DFT results

compound	symmetry	case	theory	result
tetragonal BaFeP2Ru	I-4m2	-	HSE	calculated band gap 0.00 eV
tetragonal Au3BCa	P4mm	-	HSE	bulk modulus 112 GPa
hexagonal HfSe	P-6m2	-	r²SCAN+rVV10	magnetic moment per atom 0.00 μB/atom
tetragonal LaOPTi	P4/nmm	Y replacing La, 1 in 8	r²SCAN	DOS within ~0.4 eV of EF 0.448 states/eV per atom